DFT results

compound & space group & functional & ΔE$_{f}$ [eV atom⁻¹] \\
\hline
La$_{2}$AgCuO$_{2}$Te$_{2}$ & P-4m2, #115 & DFT (r2SCAN) & -2.07 \\
Sn$_{5}$Se$_{5}$S & Cm, #8 & DFT (PBEsol) & -0.41 \\